r²SCAN predicts that LuCuIn (No. 189) has an imaginary part of the dielectric constant due to interband transitions at 0.5 eV of 22, an imaginary part of the dielectric constant due to interband transitions at 0.75 eV of 38, an imaginary part of the dielectric constant due to interband transitions at 1 eV of 42, an imaginary part of the dielectric constant due to interband transitions at 1.25 eV of 33, an imaginary part of the dielectric constant due to interband transitions at 1.5 eV of 29 and an imaginary part of the dielectric constant due to interband transitions at 2 eV of 16.
r²SCAN gives C14 Laves phase TaV2 an imaginary part of the dielectric constant due to interband transitions at 0.5 eV of 64, an imaginary part of the dielectric constant due to interband transitions at 0.75 eV of 55, an imaginary part of the dielectric constant due to interband transitions at 1 eV of 49, an imaginary part of the dielectric constant due to interband transitions at 1.25 eV of 42, an imaginary part of the dielectric constant due to interband transitions at 1.5 eV of 40 and an imaginary part of the dielectric constant due to interband transitions at 2 eV of 38.